First-principles data

| Compound | Symmetry | Method | Remark | Result |
|---|---|---|---|---|
| AgPt2ScO4 | Immm | MACE-MPA-0 (machine-learned potential) | doubtful: it relaxed to a cell whose proportions differ from the given one's by over 8% | volume of the conventional unit cell 201.1 Å³; number of atoms in the cell 16 |
| RbMn2CuAs2 | P4/nmm | r²SCAN+rVV10 | - | cell volume 251.3 Å³; number of atoms in the cell 12 |
| RhAl2 | Cmcm | HSE12s | - | unit cell volume (12 atoms) 166.2 Å³ |
| YScAlN3 | Amm2 | MACE-MPA-0 (machine-learned potential) | - | cell volume (Z = 4) 292.5 Å³ |
| LaCuSb | P63/mmc | optB88-vdW | - | unit cell volume 149.4 Å³; number of formula units Z 2; volume per atom 24.90 Å³ |
| In2Ga3P3Se3 | Pmm2 | GGA-PBEsol | - | unit cell volume (11 atoms) 262.1 Å³; volume per atom 23.82 Å³ |
| TaTi3SiC2 | Cmcm | PET-MAD-S 1.6 (machine-learned potential) | - | conventional cell volume 358.6 Å³; number of atoms in the cell 28 |
| Ag2ZnGeTe4 | I-42m | vdW-DF2 | - | unit cell volume (Z = 2) 558.1 Å³; volume per atom 34.88 Å³ |
| Cs2CaCl2I2 | I4/mmm | PBEsol+D3(BJ) | - | volume of the unit cell 517.9 Å³; number of formula units Z 2; volume per atom 36.99 Å³ |
| TiMoRu2 | Cmcm | PET-OMat-S (machine-learned potential) | - | cell volume (Z = 4) 236.5 Å³ |
| Na3MoN3 | Cc | r²SCAN | - | unit-cell volume 842.2 Å³; number of atoms in the cell 56; volume per atom 15.04 Å³ |
| samarium borate | C2/c | HSE | - | volume of the conventional unit cell 765.6 Å³; number of atoms in the cell 60 |
| Ti2AlC | R-3m | PET-OMat-S (machine-learned potential) | - | unit cell volume (hexagonal axes) 168.7 Å³; number of formula units Z 3 |
| CsLaSeTe | R3m | MS-B86bl | - | unit cell volume (hexagonal axes) 493.8 Å³; number of atoms in the cell 12 |
| rutile-type ruthenium dioxide | - | r²SCAN | - | cell volume V 62.57 Å³; number of atoms in the cell 6 |
| In2SnSTe2 | P3m1 | GGA-PBEsol | - | cell volume (6 atoms) 163.9 Å³; volume per atom 27.32 Å³ |
| B2 TmCd | - | SevenNet-l3i5 (machine-learned potential) | - | cell volume V 50.79 Å³; number of atoms in the cell 2 |
| Ba8Sr8Ti15GeO48 | Imm2 | r²SCANh | - | cell volume V 1963 Å³; number of atoms in the cell 160; volume per atom 12.27 Å³ |
| tungsten | - | GGA-PBEsol | - | volume of the unit cell (2 atoms) 31.43 Å³; volume per atom 15.72 Å³ |
| CaHf2Pd2 | I4/mmm | r²SCAN | - | unit cell volume (Z = 2) 204.4 Å³ |
| gallium phosphide | R-3m | PBE+D3(BJ) | - | unit cell volume (hexagonal axes) 244.9 Å³; number of atoms in the cell 12 |
| Ruddlesden-Popper strontium orthotitanate | - | r²SCAN | - | volume of the conventional unit cell (14 atoms) 191.3 Å³ |
| Sc2HfZr | R3m | r²SCAN | - | volume of the unit cell (hexagonal axes) 282.1 Å³; number of formula units Z 3; volume per atom 23.51 Å³ |
| CaAmV2O8 | I-4m2 | r²SCAN | - | conventional cell volume (24 atoms) 324.5 Å³ |